Simulation summary

crystal & symmetry & functional & result \\
\hline
rhombohedral Sn3CdCu2S8 & No. 166 & r2SCAN & Vzz at the Sn nucleus 1.52 ×10²¹ V/m²; electric field gradient asymmetry η at the tin nucleus 0.83 \\
hexagonal AlMo2TiC2 & No. 194 & r2SCAN & Vzz at the Ti nucleus 1.04 ×10²¹ V/m²; electric field gradient asymmetry η at the titanium nucleus 0.00; Ti quadrupolar coupling magnitude 6.20 MHz; Ti NQR frequency ν_NQR (highest line) 1.33 MHz; Vzz at the Mo nucleus 2.25 ×10²¹ V/m²; electric field gradient asymmetry η at the molybdenum nucleus 0.00 \\
monoclinic BaP2O6 (barium metaphosphate) & No. 14 & r2SCAN & Vzz at the Ba nucleus -8.74 ×10²¹ V/m²; electric field gradient asymmetry η at the barium nucleus 0.89; Ba quadrupolar coupling magnitude 49.9 MHz; Ba NQR frequency ν_NQR (highest line) 28.0 MHz \\
orthorhombic C7H5Br2NO & No. 19 & r²SCAN+rVV10 & Vzz at the O nucleus -14.1 ×10²¹ V/m²; electric field gradient asymmetry η at the oxygen nucleus 0.26; O quadrupolar coupling magnitude 8.72 MHz; O NQR frequency ν_NQR (highest line) 2.58 MHz; Vzz at the N nucleus -7.87 ×10²¹ V/m²; electric field gradient asymmetry η at the nitrogen nucleus 0.42 \\
tetragonal Ag2Sr2Ba & No. 127 & r2SCAN & Vzz at the Ba nucleus 3.31 ×10²¹ V/m²; electric field gradient asymmetry η at the barium nucleus 0.00; Ba quadrupolar coupling magnitude 18.9 MHz; Ba NQR frequency ν_NQR (highest line) 9.45 MHz; Vzz at the Sr nucleus 3.65 ×10²¹ V/m²; electric field gradient asymmetry η at the strontium nucleus 0.01 \\
K2Au3 & Immm & r2SCAN & Vzz at the K nucleus -1.69 ×10²¹ V/m²; electric field gradient asymmetry η at the potassium nucleus 0.42; K quadrupolar coupling magnitude 2.47 MHz; K NQR frequency ν_NQR (highest line) 1.27 MHz \\
PaFe4P12 & Im-3 & r2SCAN & Vzz at the Fe nucleus 1.88 ×10²¹ V/m²; electric field gradient asymmetry η at the iron nucleus 0.27; Vzz at the P nucleus -6.13 ×10²¹ V/m²; electric field gradient asymmetry η at the phosphorus nucleus 0.44 \\
cubic Cs2NaYCl6 (dicesium sodium yttrium hexachloride) & No. 225 & r²SCAN+rVV10 & Vzz at the Cs nucleus 0.00 ×10²¹ V/m²; Vzz at the Na nucleus 0.00 ×10²¹ V/m²; Vzz at the Y nucleus 0.00 ×10²¹ V/m²; Vzz at the Cl nucleus 3.24 ×10²¹ V/m²; electric field gradient asymmetry η at the chlorine nucleus 0.00; Cl quadrupolar coupling magnitude 6.39 MHz \\